{"formula": "Hf2Ge2SeS", "sg": "P4mm", "xc": "DFT-r2SCAN", "volume of the unit cell [Å³]": 108.7, "number of atoms in the cell": 6}
{"formula": "PaIrPt2", "sg": "P4/mmm", "xc": "DFT-r2SCAN", "volume of the unit cell [Å³]": 69.80, "number of atoms in the cell": 4, "volume per atom [Å³]": 17.45}
{"formula": "FeSe2", "sg": "Pa-3", "xc": "DFT-r2SCAN", "volume of the unit cell (12 atoms) [Å³]": 192.1}
{"formula": "VNbBr6", "sg": "I4/mmm", "xc": "HISS", "volume of the unit cell [Å³]": 566.3, "number of atoms in the cell": 16}